Calculated properties

- monoclinic GaAlO3 (C2/m), Mg on Ga's site: r²SCAN with HSE06 band edges (remark: further charges may be stable) zero-phonon line (ZPL) for electron capture at q = 0 3.58 eV, E_rel (e⁻ capture at q = 0) 1.26 eV, average phonon energy ⟨ħω⟩ for electron trapping at a defect of charge 0 70 meV, lower bound to the Huang-Rhys S factor for electron capture at a centre in charge state 0 18.1, classical barrier for nonradiative electron capture in the 0 charge state 1.06 eV, emission peak energy for radiative electron capture in charge state 0 2.32 eV
- YCuS2 (Pnma), missing S atom (v_S), direct coordinates 0.3 0.25 0.26, Wyckoff symbol 4c: r²SCAN with HSE06 band edges (remark: further charges may be stable) zero-phonon transition energy for hole capture by the q = +1 defect 1.40 eV, reorganization energy for hole capture by the q = +1 defect 0.64 eV, ⟨ħω⟩ (h⁺ capture, initial q = +1) 19 meV, Huang–Rhys factor (lower bound) for hole capture in the +1 charge state 33.9, classical barrier height Eb for nonradiative h⁺ capture at q = +1 0.23 eV, Eem (radiative h⁺ capture, initial charge +1) 0.76 eV
- Cs2I4O11 (P21/c), Sr on Cs's site, site 4e at 0.37 0.25 0.43: r²SCAN with HSE06 band edges zero-phonon transition energy for hole capture by the q = -1 defect 2.21 eV, reorganization energy for hole capture by the q = -1 defect 1.14 eV, Eem (radiative h⁺ capture, initial charge -1) 1.07 eV, PL band width W(300 K) for hole capture by the -1 state 0.62 eV
- wurtzite aluminium antimonide, missing Al atom (v_Al): r²SCAN+rVV10 with HSE06 band edges zero-phonon transition energy for hole capture by the q = -3 defect 1.04 eV, reorganization energy for hole capture by the q = -3 defect 0.10 eV, Eem (radiative h⁺ capture, initial charge -3) 0.94 eV, PL band width W(300 K) for hole capture by the -3 state 0.17 eV